Simulation summary

orthorhombic RhGaS in Pmn2₁ (+1% uniaxial strain along [010]) was studied in PBEsol, where its strain energy per atom equals 0.865 meV per atom and its longitudinal stress in uniaxial tension (+) or compression (−) equals 1.773 GPa.